First-principles data

formula	space group	case	theory	remark	result	measured
diopside (CaMgSi2O6)	-	-	LDA, Reuss's bound, as under hydrostatic pressure	-	bulk modulus B_0 117 GPa	bulk modulus 113.5 GPa (clinopyroxene, 298 K)
(110)-oriented Mn1 O2 Rb1 surface	P-1	Rb-terminated, with Rb beneath	r²SCAN+U	-	surface energy per unit area 0.42 J m⁻²	-
Ba2 Pd1 Rh3 Sb4	C222	-	r2SCAN meta-GGA	-	lattice parameter a 6.680 Å; cell length b 6.715 Å; unit-cell parameter c 10.48 Å	-
H1 Rb1 S1	Cmcm	+1% biaxial strain in the (001) plane	r2SCAN meta-GGA	-	wavenumber of the lowest-lying optical phonon at the Brillouin zone centre (negative if imaginary) 47.69 cm-1; mean clamped-ion dielectric constant 2.676; n_avg (long-wavelength limit, mean over directions) 1.636	-
Rb2 Se3 Si1	C2/m	-	r²SCAN+rVV10 shifted to the HSE06 gap	-	n_b(589 nm) 2.01; refractive index at 589 nm for light polarized along a 2.13; refractive index at 589 nm normal to the ab plane 2.15	-
ordered Sr0.8Ca0.2S	I4/mmm	at 300 K	r²SCAN+rVV10	-	κ_L along a in a single 100 nm grain 5.9 W/m-K; κ_L along b in a single 100 nm grain 5.9 W/m-K; lattice thermal conductivity along the c axis within a single 100 nm grain 3.2 W/m-K	-
Ag4 Cd1 S7 Si2	Cc	hole carriers	HSE06 + SOC	-	S at carrier concentration 1e+18 cm⁻³ and T = 600 K 632 μV/K; S at carrier concentration 1e+19 cm⁻³ and T = 600 K 434 μV/K; S at carrier concentration 1e+20 cm⁻³ and T = 600 K 236 μV/K; S at carrier concentration 1e+21 cm⁻³ and T = 600 K 52 μV/K	-
(331)-oriented pyrochlore Nd2Pt2O7 surface	-	terminated by 2 O, with NdPt (out of NdPt3) and 2 O beneath, from the bulk band edges	HSE06 hybrid DFT	4f levels left out	surface electron affinity 3.37 eV	-